First-principles data

Ga1 In2 S6 Y1 (C2/c) was studied in r2SCAN+rVV10, where its n(Y 4d) per atom summed over filled states equals 1.6, its n(In 5s) per atom summed over filled states equals 0.9, its DOS-weighted average of E − E_VBM over occupied In 5s states equals -6.03 eV, its n(In 5p) per atom summed over filled states equals 1.5, its n(Ga 4s) per atom summed over filled states equals 0.9 and its DOS-weighted average of E − E_VBM over occupied Ga 4s states equals -7.57 eV.
Ba8 In1 Sn2 (C2/m) was studied in DFT (r2SCAN), where its elastic stiffness C44 equals 12.8 GPa, its elastic stiffness C55 equals 6.0 GPa, its elastic stiffness C66 equals 13.3 GPa, its elastic stiffness C15 equals -2.4 GPa, its elastic stiffness C25 equals -1.8 GPa and its elastic stiffness C35 equals 0.0 GPa.